Simulation summary

1. Al2ScTi (No. 123): DFT-r2SCAN 400–700 nm absorption cross section per volume of a sphere in water in the small-particle limit 17 μm²/μm³, 700–1350 nm absorption cross section per volume of a sphere in water in the small-particle limit 6.1 μm²/μm³
2. NiO4S (110) surface (No. 63), terminated by half a plane of Ni over O, from the bulk band edges: r²SCAN+U surface IP 7.55 eV
3. In3PdRh2 (No. 123): DFT-r2SCAN 450 nm reflectance 41 %, 550 nm reflectance 43 %, 633 nm reflectance 50 %, 650 nm reflectance 51 %
4. Cu3K3P2 (No. 166), hole-type charge carriers: r²SCAN with spin–orbit coupling (remark: The undoped crystal's own electrons and holes change the coefficient by 10 μV/K or more up to 10¹⁸ per cm³ at 900 K, and the second set's often at heavier doping and lower temperature too. Those values hang on the gap, and on giving electrons and holes the same relaxation time. r2SCAN usually makes a gap too narrow. HSE06 gives these bands a gap of 2.08 eV) maximum S²σ/τ at 300 K 19 ×10¹⁰ W/(m K² s), maximum S²σ/τ at 600 K 37 ×10¹⁰ W/(m K² s), maximum S²σ/τ at 900 K 41 ×10¹⁰ W/(m K² s)
5. H6LiN3Na2 (No. 84), Mg at the Li position, atomic chemical potentials pinned by the products of host decomposition: r²SCAN with HSE06 band edges defect formation energy ΔHD,q (q = +1, EF = EV) -2.70 eV, defect formation energy ΔHD,q (q = 0, EF = EV) 1.26 eV
6. Li5WO5 (C2/m): r²SCAN+U E_form -2.22 eV atom⁻¹
7. STi2 (No. 164): PBEsol+DMFT max. long-lived d moment (PM state) 0.085 Bohr magnetons, largest instantaneous d-electron local moment 1.625 Bohr magnetons, quasiparticle mass enhancement 1.190
8. Cl8CsH2Sb (No. 2), vacant Cs site, atomic chemical potentials pinned by the products of host decomposition: r²SCAN+rVV10 with HSE06 band edges (remark: further charges may be stable) formation energy with the Fermi level at midgap 0.71 eV
9. Br2FrNa (No. 129): r²SCAN+rVV10 calculated VBM–CBM gap 4.52 eV
10. MoNbSeTe3 (No. 156): rVV10 (remark: doubtful: two programs disagree under rVV10) net spin moment 0.09 μ_B/atom
11. Br4Cu2Mn (No. 121): r²SCAN+U+rVV10 saturation magnetisation μ_0M_s 0.33 T
12. NaCaSiO3(OH) (P21): DFT-r2SCAN phonon contribution to the Helmholtz free energy (T = 50 K) 103 meV atom⁻¹, phonon contribution to the Helmholtz free energy (T = 100 K) 101 meV atom⁻¹, phonon contribution to the Helmholtz free energy (T = 200 K) 93 meV atom⁻¹, phonon contribution to the Helmholtz free energy (T = 298 K) 79 meV atom⁻¹, phonon contribution to the Helmholtz free energy (T = 600 K) 4 meV atom⁻¹, phonon contribution to the Helmholtz free energy (T = 1000 K) -145 meV atom⁻¹
13. P2Pb2Ra (No. 166): r²SCAN+rVV10 K0 37 GPa
14. Ca2O6RhZn (No. 14): DFT-r2SCAN linear pressure coefficient of Eg -5.2 meV/GPa, calculated volume deformation potential of the band gap aV 0.79 eV, calculated volume deformation potential of the minimum direct band gap 0.79 eV, logarithmic derivative of the magnetic moment with respect to volume 0.20, bulk modulus (K) 151 GPa
15. S2Sc2Se (No. 71): DFT-HSE06 calculated minimum direct band gap 2.604 eV
16. BaCN2 (P3121): DFT-r2SCAN hole effective mass mh* in the (001) plane 4.4 m_e, hole effective mass along the c axis 4.6 m_e
17. AuCuZr4 (No. 123): DFT-r2SCAN 400–700 nm absorption cross section per volume of a sphere in water in the small-particle limit 13 μm²/μm³, 700–1350 nm absorption cross section per volume of a sphere in water in the small-particle limit 4.5 μm²/μm³
18. Ba2O6PuSc (No. 2): DFT-r2SCAN convex hull distance ΔE_hull 0.0 meV atom⁻¹, energy of cohesion 6.22 eV atom⁻¹, density ρ 7.23 g/cm³, ΔHf (incl. SOC) -3.419 eV atom⁻¹
19. Li4NiCuN2 (P-3m1): DFT-r2SCAN shear elastic modulus 45 GPa, E-modulus 115 GPa
20. AgK2LiSeTe (No. 24): DFT-PBEsol GH 13.92 GPa, aggregate Young's modulus Y (VRH) 35.33 GPa, Poisson's ratio (Voigt–Reuss–Hill average) 0.269, polycrystalline longitudinal sound velocity 3.281 km s⁻¹, S-wave velocity of the polycrystalline material 1.844 km s⁻¹
21. La2Pt4ScSi3 (No. 115): DFT-r2SCAN bandgap calculated with spin–orbit coupling (SOC) 0.00 eV
22. bulk Janus 3R-MoSSe: r²SCAN+rVV10 elastic modulus c11 209 GPa, elastic modulus c12 53.2 GPa, elastic modulus c13 13.8 GPa, elastic modulus c33 46.2 GPa, elastic modulus c44 17.0 GPa, elastic modulus c14 4.1 GPa
23. Ta3MoFe2 (P4/mmm): DFT-r2SCAN bandgap calculated with spin–orbit coupling (SOC) 0.00 eV
24. FeRhPtNi (Pmmm): RPA@PBEsol (remark: doubtful: it includes the strain energy of another functional's geometry) E_form -0.19 eV atom⁻¹
25. B11 AuTi: BLYP density of electronic states g(E) within roughly 0.2 eV on either side of the Fermi level 0.570 states/eV per atom, average electron speed at the Fermi level 4.116 10⁵ m/s
26. Ir4La9O24Rb (No. 87): DFT-r2SCAN Ir 5d orbital occupancy per atom 6.3, normalized first moment of the occupied Ir 5d projected density of states about the VBM -4.56 eV, O 2p orbital occupancy per atom 4.8, normalized first moment of the occupied O 2p projected density of states about the VBM -3.45 eV
27. IrTe3Y4 (No. 65), neutral Y antisite on the Te site (site 1 of 2), pure-element reservoirs, 32-atom supercell: optB88-vdW (remark: doubtful: it includes the strain energy of another functional's geometry) defect formation enthalpy ΔHf 5.14 eV
28. NaAlCrF6 (Imma): r²SCAN with spin–orbit coupling spin magnetisation 0.41 T
29. Cu6MgZr2 (No. 191): DFT-r2SCAN free-carrier plasma frequency 4.74 eV, vF,rms 4.86 ×10⁵ m/s, resistivity–mean free path product (ρλ) 11.4 ×10⁻¹⁶ Ω m², ħω_p,min 4.15 eV, largest intraband plasma frequency 5.76 eV, resistivity × MFP along the best axis 7.69 ×10⁻¹⁶ Ω m²
30. BaCu2O4 (001) surface (No. 88): r²SCAN+rVV10 surface energy σ 0.84 J m-2
31. Al3NiRu2 (No. 123): DFT-r2SCAN Im ε_inter at ħω = 3 eV 8.6, Im ε_inter at ħω = 5 eV 7.2
32. CaGaIrO6 (No. 163): DFT-r2SCAN K0 108 GPa